Computed values

Formula & Symmetry & Functional & Conventional cell volume (hexagonal axes) [Å³] & Number of formula units Z \\
\hline
LiSbTe$_2$ & R$\bar{3}$m, rhombohedral & r2SCAN+rVV10 & 337.9 & 3 \\